DFT results

ScSbSe3 [R3m, #160] was studied in r2SCAN + spin-orbit coupling (remark: The undoped crystal's own electrons and holes change the coefficient by 10 μV/K or more up to 10¹⁸ per cm³ at 900 K, and the second set's often at heavier doping and lower temperature too. Those values hang on the gap, and on giving electrons and holes the same relaxation time. r2SCAN usually makes a gap too narrow. HSE06 gives these bands a gap of 0.98 eV), where its a-axis electrical conductivity per relaxation time σ/τ of the undoped material at 600 K equals 0.0014 ×10¹⁸ per Ω m s, its a-axis electrical conductivity per relaxation time σ/τ of the undoped material at 900 K equals 0.041 ×10¹⁸ per Ω m s, its relaxation-time-normalized electrical conductivity of the undoped crystal parallel to the c axis at 600 K equals 0.0013 ×10¹⁸ per Ω m s and its relaxation-time-normalized electrical conductivity of the undoped crystal parallel to the c axis at 900 K equals 0.033 ×10¹⁸ per Ω m s. Within HSE06 + spin-orbit coupling, SrSn2As2 [R-3m] is found to have an intrinsic σ/τ at 300 K of 0.61 ×10¹⁸ per Ω m s, an intrinsic σ/τ at 600 K of 3.3 ×10¹⁸ per Ω m s and an intrinsic σ/τ at 900 K of 7.6 ×10¹⁸ per Ω m s. Pt2NiSe6 [C2/m, #12] was studied in HSE06 + spin-orbit coupling, where its electrical conductivity divided by relaxation time (undoped, third-best conducting axis, 300 K) equals 0.31 ×10¹⁸ per Ω m s, its electrical conductivity divided by relaxation time (undoped, third-best conducting axis, 600 K) equals 2.7 ×10¹⁸ per Ω m s and its electrical conductivity divided by relaxation time (undoped, third-best conducting axis, 900 K) equals 6.4 ×10¹⁸ per Ω m s. Within r2SCAN + spin-orbit coupling, orthorhombic Ca2Si [Pnma, #62] (remark: The undoped crystal's own electrons and holes change the coefficient by 10 μV/K or more up to 10¹⁸ per cm³ at 600 K and up to 10¹⁹ at 900 K, and the second set's often at heavier doping and lower temperature too. Those values, of which some even have their sign reversed, hang on the gap, and on giving electrons and holes the same relaxation time. r2SCAN usually makes a gap too narrow. HSE06 gives these bands a gap of 0.71 eV) is found to have an a-axis electrical conductivity per relaxation time σ/τ of the undoped material at 300 K of 5.9e-05 ×10¹⁸ per Ω m s, an a-axis electrical conductivity per relaxation time σ/τ of the undoped material at 600 K of 0.027 ×10¹⁸ per Ω m s, an a-axis electrical conductivity per relaxation time σ/τ of the undoped material at 900 K of 0.28 ×10¹⁸ per Ω m s, an intrinsic σ/τ along b at 300 K of 7.6e-05 ×10¹⁸ per Ω m s, an intrinsic σ/τ along b at 600 K of 0.037 ×10¹⁸ per Ω m s and an intrinsic σ/τ along b at 900 K of 0.37 ×10¹⁸ per Ω m s. Within HSE06 + spin-orbit coupling, rhombohedral BiBaO3 [R-3, #148] is found to have an intrinsic σ/τ at 600 K of 0.031 ×10¹⁸ per Ω m s and an intrinsic σ/τ at 900 K of 0.42 ×10¹⁸ per Ω m s. Mg2Ga2Se5 [P-3m1] was studied in HSE06 + spin-orbit coupling, where its intrinsic σ/τ at 900 K equals 0.0023 ×10¹⁸ per Ω m s. Within r2SCAN + spin-orbit coupling, OsSc4Cl4 [C2/c, #15] (remark: The undoped crystal's own electrons and holes change the coefficient by 10 μV/K or more up to 10¹⁸ per cm³ at 600 K and up to 10²⁰ at 900 K, and the second set's often at heavier doping and lower temperature too. Those values hang on the gap, and on giving electrons and holes the same relaxation time. r2SCAN usually makes a gap too narrow. HSE06 gives these bands a gap of 1.30 eV) is found to have an intrinsic σ/τ at 600 K of 0.0084 ×10¹⁸ per Ω m s and an intrinsic σ/τ at 900 K of 0.13 ×10¹⁸ per Ω m s. Within r2SCAN + spin-orbit coupling, IrNbSi [Pnma, #62] (remark: The undoped crystal's own electrons and holes change the coefficient by 10 μV/K or more up to 10²¹ per cm³ at 300 K, up to 10²¹ at 600 K and up to 10²¹ at 900 K, and the second set's often at heavier doping and lower temperature too. Those values, of which some even have their sign reversed, hang on the overlap, and on giving electrons and holes the same relaxation time. HSE06 gives these bands no gap) is found to have a relaxation-time-normalized electrical conductivity of the undoped crystal parallel to the c axis at 300 K of 42 ×10¹⁸ per Ω m s, a relaxation-time-normalized electrical conductivity of the undoped crystal parallel to the c axis at 600 K of 42 ×10¹⁸ per Ω m s and a relaxation-time-normalized electrical conductivity of the undoped crystal parallel to the c axis at 900 K of 44 ×10¹⁸ per Ω m s. Zn2Sn2As3P [C2] was studied in HSE06 + spin-orbit coupling, where its intrinsic σ/τ at 600 K equals 0.00027 ×10¹⁸ per Ω m s and its intrinsic σ/τ at 900 K equals 0.011 ×10¹⁸ per Ω m s. CdHg2Te2Se [Cmc2_1, #36] was studied in r2SCAN + spin-orbit coupling (remark: The undoped crystal's own electrons and holes change the coefficient by 10 μV/K or more up to 10¹⁹ per cm³ at 300 K, up to 10²⁰ at 600 K and up to 10²⁰ at 900 K, and the second set's often at heavier doping and lower temperature too. Those values, of which some even have their sign reversed, hang on the gap, and on giving electrons and holes the same relaxation time. r2SCAN can close a real gap. HSE06 gives these bands a gap of 0.25 eV), where its intrinsic σ/τ at 300 K equals 0.44 ×10¹⁸ per Ω m s, its intrinsic σ/τ at 600 K equals 1.2 ×10¹⁸ per Ω m s and its intrinsic σ/τ at 900 K equals 2.2 ×10¹⁸ per Ω m s. SnAgY [P6_3mc, #186] was studied in r2SCAN + spin-orbit coupling (remark: The undoped crystal's own electrons and holes change the coefficient by 10 μV/K or more up to 10²⁰ per cm³ at 300 K, up to 10²⁰ at 600 K and up to 10²¹ at 900 K, and the second set's often at heavier doping and lower temperature too. Those values, of which some even have their sign reversed, hang on the overlap, and on giving electrons and holes the same relaxation time. r2SCAN can close a real gap. HSE06 gives these bands no gap), where its intrinsic σ/τ at 300 K equals 65 ×10¹⁸ per Ω m s, its intrinsic σ/τ at 600 K equals 65 ×10¹⁸ per Ω m s and its intrinsic σ/τ at 900 K equals 66 ×10¹⁸ per Ω m s. AuCl [I4_1/amd, #141] was studied in HSE06 + spin-orbit coupling, where its a-axis electrical conductivity per relaxation time σ/τ of the undoped material at 900 K equals 4.8e-05 ×10¹⁸ per Ω m s and its relaxation-time-normalized electrical conductivity of the undoped crystal parallel to the c axis at 900 K equals 7.5e-05 ×10¹⁸ per Ω m s. Ga2BaH2 [P-3m1, #164] was studied in r2SCAN + spin-orbit coupling (remark: The undoped crystal's own electrons and holes change the coefficient by 10 μV/K or more up to 10²⁰ per cm³ at 300 K, up to 10²⁰ at 600 K and up to 10²⁰ at 900 K, and the second set's often at heavier doping and lower temperature too. Those values, of which some even have their sign reversed, hang on the overlap, and on giving electrons and holes the same relaxation time. r2SCAN can close a real gap. HSE06 gives these bands no gap), where its a-axis electrical conductivity per relaxation time σ/τ of the undoped material at 300 K equals 32 ×10¹⁸ per Ω m s, its a-axis electrical conductivity per relaxation time σ/τ of the undoped material at 600 K equals 35 ×10¹⁸ per Ω m s, its a-axis electrical conductivity per relaxation time σ/τ of the undoped material at 900 K equals 39 ×10¹⁸ per Ω m s, its relaxation-time-normalized electrical conductivity of the undoped crystal parallel to the c axis at 300 K equals 20 ×10¹⁸ per Ω m s, its relaxation-time-normalized electrical conductivity of the undoped crystal parallel to the c axis at 600 K equals 22 ×10¹⁸ per Ω m s and its relaxation-time-normalized electrical conductivity of the undoped crystal parallel to the c axis at 900 K equals 25 ×10¹⁸ per Ω m s. AuSr2As [Fm-3m, #225] was studied in r2SCAN + spin-orbit coupling (remark: The undoped crystal's own electrons and holes change the coefficient by 10 μV/K or more up to 10¹⁸ per cm³ at 600 K and up to 10¹⁹ at 900 K, and the second set's often at heavier doping and lower temperature too. Those values hang on the gap, and on giving electrons and holes the same relaxation time. r2SCAN usually makes a gap too narrow. HSE06 gives these bands a gap of 0.72 eV), where its intrinsic σ/τ at 600 K equals 0.032 ×10¹⁸ per Ω m s and its intrinsic σ/τ at 900 K equals 0.52 ×10¹⁸ per Ω m s. Within r2SCAN + spin-orbit coupling, ZnCd3Te4 [I-42m, #121] is found to have an intrinsic σ/τ at 600 K of 9.8e-05 ×10¹⁸ per Ω m s and an intrinsic σ/τ at 900 K of 0.0057 ×10¹⁸ per Ω m s. Within HSE06 + spin-orbit coupling, Sn2Se3S [P-1, #2] is found to have an intrinsic σ/τ at 600 K of 0.00044 ×10¹⁸ per Ω m s and an intrinsic σ/τ at 900 K of 0.027 ×10¹⁸ per Ω m s. Within r2SCAN + spin-orbit coupling, PtCaP [Pmc2_1, #26] (remark: The undoped crystal's own electrons and holes change the coefficient by 10 μV/K or more up to 10²⁰ per cm³ at 300 K, up to 10²⁰ at 600 K and up to 10²¹ at 900 K, and the second set's often at heavier doping and lower temperature too. Those values, of which some even have their sign reversed, hang on the overlap, and on giving electrons and holes the same relaxation time. r2SCAN can close a real gap. HSE06 gives these bands no gap) is found to have an a-axis electrical conductivity per relaxation time σ/τ of the undoped material at 300 K of 12 ×10¹⁸ per Ω m s, an a-axis electrical conductivity per relaxation time σ/τ of the undoped material at 600 K of 15 ×10¹⁸ per Ω m s, an a-axis electrical conductivity per relaxation time σ/τ of the undoped material at 900 K of 20 ×10¹⁸ per Ω m s, an intrinsic σ/τ along b at 300 K of 12 ×10¹⁸ per Ω m s, an intrinsic σ/τ along b at 600 K of 14 ×10¹⁸ per Ω m s and an intrinsic σ/τ along b at 900 K of 15 ×10¹⁸ per Ω m s. Within r2SCAN + spin-orbit coupling, CdHg2MgS4 [I-42m, #121] (remark: The undoped crystal's own electrons and holes change the coefficient by 10 μV/K or more up to 10¹⁸ per cm³ at 900 K, and the second set's often at heavier doping and lower temperature too. Those values hang on the gap, and on giving electrons and holes the same relaxation time. r2SCAN usually makes a gap too narrow. HSE06 gives these bands a gap of 1.74 eV) is found to have an a-axis electrical conductivity per relaxation time σ/τ of the undoped material at 600 K of 8.4e-05 ×10¹⁸ per Ω m s, an a-axis electrical conductivity per relaxation time σ/τ of the undoped material at 900 K of 0.0066 ×10¹⁸ per Ω m s, a relaxation-time-normalized electrical conductivity of the undoped crystal parallel to the c axis at 600 K of 7.7e-05 ×10¹⁸ per Ω m s and a relaxation-time-normalized electrical conductivity of the undoped crystal parallel to the c axis at 900 K of 0.0061 ×10¹⁸ per Ω m s. Within r2SCAN + spin-orbit coupling, SnSrTe2 [P4/mmm, #123] (remark: The undoped crystal's own electrons and holes change the coefficient by 10 μV/K or more up to 10¹⁸ per cm³ at 600 K and up to 10¹⁹ at 900 K, and the second set's often at heavier doping and lower temperature too. Those values hang on the gap, and on giving electrons and holes the same relaxation time. r2SCAN usually makes a gap too narrow. HSE06 gives these bands a gap of 0.50 eV) is found to have an intrinsic σ/τ at 300 K of 0.0013 ×10¹⁸ per Ω m s, an intrinsic σ/τ at 600 K of 0.097 ×10¹⁸ per Ω m s and an intrinsic σ/τ at 900 K of 0.64 ×10¹⁸ per Ω m s. Within r2SCAN + spin-orbit coupling, InS [Pnnm] is found to have an a-axis electrical conductivity per relaxation time σ/τ of the undoped material at 900 K of 0.00010 ×10¹⁸ per Ω m s, an intrinsic σ/τ along b at 900 K of 0.00013 ×10¹⁸ per Ω m s and a relaxation-time-normalized electrical conductivity of the undoped crystal parallel to the c axis at 900 K of 9.9e-05 ×10¹⁸ per Ω m s. ZnCu2GeSe2S2 [Pmn2_1, #31] was studied in r2SCAN + spin-orbit coupling (remark: The undoped crystal's own electrons and holes change the coefficient by 10 μV/K or more up to 10¹⁸ per cm³ at 600 K and up to 10¹⁹ at 900 K, and the second set's often at heavier doping and lower temperature too. Those values, of which some even have their sign reversed, hang on the gap, and on giving electrons and holes the same relaxation time. r2SCAN usually makes a gap too narrow. HSE06 gives these bands a gap of 1.45 eV), where its intrinsic σ/τ at 600 K equals 0.0084 ×10¹⁸ per Ω m s and its intrinsic σ/τ at 900 K equals 0.11 ×10¹⁸ per Ω m s. Al2InBiS6 [C2/c, #15] was studied in r2SCAN + spin-orbit coupling, where its intrinsic electrical conductivity in the most conductive direction divided by the relaxation time at 900 K equals 0.00025 ×10¹⁸ per Ω m s, its σ_2/τ (undoped, 900 K) equals 0.00021 ×10¹⁸ per Ω m s and its electrical conductivity divided by relaxation time (undoped, third-best conducting axis, 900 K) equals 0.00013 ×10¹⁸ per Ω m s. Li2Si [R-3m] was studied in r2SCAN + spin-orbit coupling (remark: The undoped crystal's own electrons and holes change the coefficient by 10 μV/K or more up to 10²¹ per cm³ at 300 K, up to 10²¹ at 600 K and up to 10²¹ at 900 K, and the second set's often at heavier doping and lower temperature too. Those values, of which some even have their sign reversed, hang on the overlap, and on giving electrons and holes the same relaxation time. r2SCAN can close a real gap. HSE06 gives these bands no gap), where its intrinsic σ/τ at 300 K equals 350 ×10¹⁸ per Ω m s, its intrinsic σ/τ at 600 K equals 350 ×10¹⁸ per Ω m s and its intrinsic σ/τ at 900 K equals 350 ×10¹⁸ per Ω m s. Na2AgSb [Cmcm] was studied in r2SCAN + spin-orbit coupling (remark: The undoped crystal's own electrons and holes change the coefficient by 10 μV/K or more up to 10¹⁸ per cm³ at 900 K, and the second set's often at heavier doping and lower temperature too. Those values hang on the gap, and on giving electrons and holes the same relaxation time. r2SCAN usually makes a gap too narrow. HSE06 gives these bands a gap of 0.99 eV), where its a-axis electrical conductivity per relaxation time σ/τ of the undoped material at 600 K equals 0.0012 ×10¹⁸ per Ω m s, its a-axis electrical conductivity per relaxation time σ/τ of the undoped material at 900 K equals 0.033 ×10¹⁸ per Ω m s, its intrinsic σ/τ along b at 600 K equals 0.0014 ×10¹⁸ per Ω m s, its intrinsic σ/τ along b at 900 K equals 0.048 ×10¹⁸ per Ω m s, its relaxation-time-normalized electrical conductivity of the undoped crystal parallel to the c axis at 600 K equals 0.0023 ×10¹⁸ per Ω m s and its relaxation-time-normalized electrical conductivity of the undoped crystal parallel to the c axis at 900 K equals 0.079 ×10¹⁸ per Ω m s. TeSe5 [C2, #5] was studied in r2SCAN + spin-orbit coupling (remark: The undoped crystal's own electrons and holes change the coefficient by 10 μV/K or more up to 10¹⁸ per cm³ at 900 K, and the second set's often at heavier doping and lower temperature too. Those values hang on the gap, and on giving electrons and holes the same relaxation time. r2SCAN usually makes a gap too narrow. HSE06 gives these bands a gap of 1.30 eV), where its intrinsic σ/τ at 600 K equals 0.0023 ×10¹⁸ per Ω m s and its intrinsic σ/τ at 900 K equals 0.069 ×10¹⁸ per Ω m s. Within r2SCAN + spin-orbit coupling, Zn3Sb2 [C2/m, #12] (remark: The undoped crystal's own electrons and holes change the coefficient by 10 μV/K or more up to 10²⁰ per cm³ at 300 K, up to 10²⁰ at 600 K and up to 10²⁰ at 900 K, and the second set's often at heavier doping and lower temperature too. Those values, of which some even have their sign reversed, hang on the overlap, and on giving electrons and holes the same relaxation time. r2SCAN can close a real gap. HSE06 gives these bands no gap) is found to have an intrinsic σ/τ at 300 K of 8.8 ×10¹⁸ per Ω m s, an intrinsic σ/τ at 600 K of 12 ×10¹⁸ per Ω m s and an intrinsic σ/τ at 900 K of 14 ×10¹⁸ per Ω m s. In2GaAs3 [I-4m2] was studied in r2SCAN + spin-orbit coupling (remark: The undoped crystal's own electrons and holes change the coefficient by 10 μV/K or more up to 10¹⁹ per cm³ at 600 K and up to 10¹⁹ at 900 K, and the second set's often at heavier doping and lower temperature too. Those values, of which some even have their sign reversed, hang on the gap, and on giving electrons and holes the same relaxation time. r2SCAN usually makes a gap too narrow. HSE06 gives these bands a gap of 0.49 eV), where its a-axis electrical conductivity per relaxation time σ/τ of the undoped material at 600 K equals 0.37 ×10¹⁸ per Ω m s, its a-axis electrical conductivity per relaxation time σ/τ of the undoped material at 900 K equals 1.1 ×10¹⁸ per Ω m s and its relaxation-time-normalized electrical conductivity of the undoped crystal parallel to the c axis at 900 K equals 0.87 ×10¹⁸ per Ω m s. Ba3RhC3N3 [P6_3/m, #176] was studied in r2SCAN + spin-orbit coupling (remark: The undoped crystal's own electrons and holes change the coefficient by 10 μV/K or more up to 10¹⁹ per cm³ at 600 K and up to 10²⁰ at 900 K, and the second set's often at heavier doping and lower temperature too. Those values, of which some even have their sign reversed, hang on the gap, and on giving electrons and holes the same relaxation time. r2SCAN usually makes a gap too narrow. HSE06 gives these bands a gap of 0.97 eV), where its a-axis electrical conductivity per relaxation time σ/τ of the undoped material at 300 K equals 8e-05 ×10¹⁸ per Ω m s, its a-axis electrical conductivity per relaxation time σ/τ of the undoped material at 600 K equals 0.043 ×10¹⁸ per Ω m s, its a-axis electrical conductivity per relaxation time σ/τ of the undoped material at 900 K equals 0.41 ×10¹⁸ per Ω m s, its relaxation-time-normalized electrical conductivity of the undoped crystal parallel to the c axis at 300 K equals 7.4e-05 ×10¹⁸ per Ω m s, its relaxation-time-normalized electrical conductivity of the undoped crystal parallel to the c axis at 600 K equals 0.042 ×10¹⁸ per Ω m s and its relaxation-time-normalized electrical conductivity of the undoped crystal parallel to the c axis at 900 K equals 0.42 ×10¹⁸ per Ω m s. Within r2SCAN + spin-orbit coupling, BaMg2Sn2 [P4/nmm] (remark: The undoped crystal's own electrons and holes change the coefficient by 10 μV/K or more up to 10²¹ per cm³ at 300 K, up to 10²¹ at 600 K and up to 10²¹ at 900 K, and the second set's often at heavier doping and lower temperature too. Those values, of which some even have their sign reversed, hang on the overlap, and on giving electrons and holes the same relaxation time. r2SCAN can close a real gap. HSE06 gives these bands no gap) is found to have an a-axis electrical conductivity per relaxation time σ/τ of the undoped material at 300 K of 260 ×10¹⁸ per Ω m s, an a-axis electrical conductivity per relaxation time σ/τ of the undoped material at 600 K of 260 ×10¹⁸ per Ω m s and an a-axis electrical conductivity per relaxation time σ/τ of the undoped material at 900 K of 260 ×10¹⁸ per Ω m s. Within r2SCAN + spin-orbit coupling, ZnAg2Ba2O2Se2 [Cmce, #64] is found to have an intrinsic σ/τ at 900 K of 0.00066 ×10¹⁸ per Ω m s. Within r2SCAN + spin-orbit coupling, PtBa5Se4 [I4/mmm, #139] (remark: The undoped crystal's own electrons and holes change the coefficient by 10 μV/K or more up to 10¹⁸ per cm³ at 900 K, and the second set's often at heavier doping and lower temperature too. Those values hang on the gap, and on giving electrons and holes the same relaxation time. r2SCAN usually makes a gap too narrow) is found to have an intrinsic σ/τ at 900 K of 0.0028 ×10¹⁸ per Ω m s. AlAgTeSe [I2_12_12_1, #24] was studied in r2SCAN + spin-orbit coupling, where its intrinsic σ/τ at 900 K equals 0.00056 ×10¹⁸ per Ω m s.